Calculated properties

Within r2SCAN+U, tetragonal lithium chromium fluoride LiCrF₄ in I4₁md, No. 109 is found to have an effective mass of electrons in the (001) plane of 7.7 m_0 and a m_e* along c of 17 m_0.

orthorhombic intermetallic SrPdAl₄ in Pmma, No. 51 was studied in r²SCAN, where its per-atom electron population of the occupied Pd(4d) states equals 9.3, its palladium 4d band centre (filled states only, Fermi level at zero) equals -5.01 eV, its per-atom electron population of the occupied Al(3p) states equals 2.3 and its aluminum 3p band centre (filled states only, Fermi level at zero) equals -3.55 eV.

orthorhombic intermetallic Y₂FeIr₂ in Immm, No. 71 was studied in r²SCAN, where its shear modulus of elasticity equals 41.4 GPa, its Young's modulus equals 113 GPa, its Poisson's ratio equals 0.36, its mass per unit volume equals 10.4 g/cc, its bulk modulus B equals 134 GPa and its A_U equals 0.56.

Within r²SCAN, orthorhombic ordered Cd₀.₂Zn₀.₈S₀.₆Te₀.₄ in Imm2, No. 44 is found to have an average electron effective mass of 0.15 m_0.

hexagonal intermetallic CaY₂Ag₆ in P6/mmm, No. 191 was studied in r²SCAN, where its plasma energy ħω_p equals 4.44 eV, its square root of the mean-square Fermi velocity equals 5.53 ×10⁵ m/s, its ρλ equals 14.8 ×10⁻¹⁶ Ω m², its lowest Drude plasma frequency equals 3.40 eV, its Drude plasma energy (maximum over directions) equals 4.88 eV and its resistivity–mean free path product along the best axis equals 12.9 ×10⁻¹⁶ Ω m².

monoclinic Ag₂SiS₃ in P2₁/c, No. 14 was studied in r2SCAN with spin–orbit coupling, where its electronic band gap at the r2SCAN+SOC level equals 1.84 eV.

orthorhombic neodymium nickel germanide NdNiGe₃ in Cmmm, No. 65 was studied in r²SCAN, where its ε′(633 nm) equals 1.4 and its ε″(633 nm) equals 22.

Within HSE12s, orthorhombic Sr₂AgAuCu₂Si₄ in C222, No. 21 is found to have a bulk modulus B of 82 GPa.

LiTl2RhBr6 in P-3m1 was studied in r2SCAN+rVV10 shifted to the HSE06 gap, where its RI at 589 nm (polarization ⊥ c) equals 2.33 and its index of refraction for c-polarized light (589 nm) equals 2.25.

Within HSE, orthorhombic tantalum vanadium germanide Ta₂VGe₆ in C222, No. 21 is found to have a V/N of 15 Å³/atom.

Within r²SCAN, orthorhombic intermetallic HoPdSn in Pnma, No. 62 is found to have a Pd–Sn nearest-neighbor distance of 2.67 Å and a Ho–Pd nearest-neighbor distance of 3.08 Å.

Within HSE06 with spin–orbit coupling, orthorhombic hafnium platinum silicide HfPtSi in Pnma, No. 62 is found to have a conductivity-to-relaxation-time ratio (undoped, c direction, 300 K) of 9.9 ×10¹⁸ per Ω m s, a conductivity-to-relaxation-time ratio (undoped, c direction, 600 K) of 16 ×10¹⁸ per Ω m s and a conductivity-to-relaxation-time ratio (undoped, c direction, 900 K) of 23 ×10¹⁸ per Ω m s.

Within r2SCAN+rVV10 with HSE06 band edges, I4/mmm TiGa3(101) on Pbcn MgTe2O5(010) (remark: this method failed a lab check: a barrier's change between two metals on one substrate) is found to have an electron injection barrier of 1.47 eV and a hole injection barrier of 1.81 eV.

Within GGA-PBEsol, monoclinic Mg₃La₃AlGa₂Si₃ in C2, No. 5 is found to have a density of states N(E) averaged over approximately E_F ± 0.4 eV of 0.389 states/eV per atom.

orthorhombic Ba₂OS in Pmn2₁, No. 31 was studied in r2SCAN and r2SCAN+rVV10 (remark: signs depend on the cell's orientation), where its linear electro-optic coefficient r33 equals 6.09 pm/V, its linear electro-optic coefficient r51 equals -5.54 pm/V, its linear electro-optic coefficient r42 equals -3.93 pm/V, its linear electro-optic coefficient r13 equals -3.75 pm/V and its linear electro-optic coefficient r23 equals -2.38 pm/V.

orthorhombic rubidium tin hydride RbSnH₃ in Pnma, No. 62 was studied in r²SCAN, where its V/N equals 21 Å³/atom.

tetragonal magnesium arsenide MgAs₂ in I4₁22, No. 98 was studied in r²SCAN, where its lattice thermal conductivity along the a axis at 300 K from the Boltzmann transport equation with r2SCAN equals 6.26 W/m·K, its lattice thermal cond. κ_latt ∥ b (T = 300 K, r2SCAN, Boltzmann eq.) equals 6.26 W/m·K, its κ_L,c(300 K) from DFT (r2SCAN) + phonon BTE equals 9.18 W/m·K, its phonon MFP at 50% of cumulative κ_L at 300 K from the Boltzmann transport equation with r2SCAN equals 68.7 nm, its κ_L (avg., isotopically pure, 300 K, r2SCAN-BTE) equals 7.30 W/m·K and its four-phonon contribution to the total scattering rate of heat-carrying phonons at 300 K (BTE, r2SCAN) equals 7.8 %.

trigonal indium hafnium telluride InHfTe₂ in P-3m1, No. 164 was studied in r2SCAN+rVV10, where its unscreened intraband plasma energy equals 3.82 eV, its lowest of the three principal unscreened plasma energies equals 3.23 eV, its position of the lowest plasmon resonance equals 15.22 eV, its quasi-static Q_LSPR (−ε_1/ε_2) at 633 nm equals 0.09, its solar absorptivity of the opaque material equals 56 % and its daylight transmittance of a 10 nm film equals 51 %.

tetragonal intermetallic WCrAl₂ in P4mm, No. 99 was studied in r²SCAN, where its elastic tensor component C11 equals 322 GPa, its elastic tensor component C12 equals 114 GPa, its elastic tensor component C13 equals 134 GPa, its elastic tensor component C33 equals 259 GPa, its elastic tensor component C44 equals 156 GPa and its elastic tensor component C66 equals 134 GPa.

Rb5Au2Te in I4/mcm was studied in r²SCAN, where its ε′(633 nm) equals 3.5 and its ε″(633 nm) equals 0.49.

Within HSE, orthorhombic intermetallic FePtNi₃ in Imm2, No. 44 is found to have a magnetization M of 1.3 Bohr magnetons per atom.

Within r²SCAN, Sr2CeCu2Se5 in C2/m is found to have a centroid of the occupied Se 4p PDOS (E_VBM = 0) of -2.68 eV.

rhombohedral indium iridium selenide InIrSe₃ in R-3, No. 148 was studied in r2SCAN with spin–orbit coupling (remark: The undoped crystal's own electrons and holes change the coefficient by 10 μV/K or more up to 10¹⁸ per cm³ at 300 K, up to 10²⁰ at 600 K and up to 10²⁰ at 900 K, and the second set's often at heavier doping and lower temperature too. Those values, of which some even have their sign reversed, hang on the gap, and on giving electrons and holes the same relaxation time. r2SCAN usually makes a gap too narrow. HSE06 gives these bands a gap of 0.73 eV), where its undoped conductivity σ along lattice vector a divided by scattering time τ at 300 K equals 0.012 ×10¹⁸ per Ω m s, its undoped conductivity σ along lattice vector a divided by scattering time τ at 600 K equals 0.48 ×10¹⁸ per Ω m s, its undoped conductivity σ along lattice vector a divided by scattering time τ at 900 K equals 1.5 ×10¹⁸ per Ω m s, its conductivity-to-relaxation-time ratio (undoped, c direction, 300 K) equals 0.010 ×10¹⁸ per Ω m s, its conductivity-to-relaxation-time ratio (undoped, c direction, 600 K) equals 0.47 ×10¹⁸ per Ω m s and its conductivity-to-relaxation-time ratio (undoped, c direction, 900 K) equals 1.9 ×10¹⁸ per Ω m s.

Within r2SCAN+rVV10, Eu2CdAs2 in Cmc21 is found to have an elastic tensor component C44 of 22.9 GPa, an elastic tensor component C55 of 39.7 GPa and an elastic tensor component C66 of 43.1 GPa.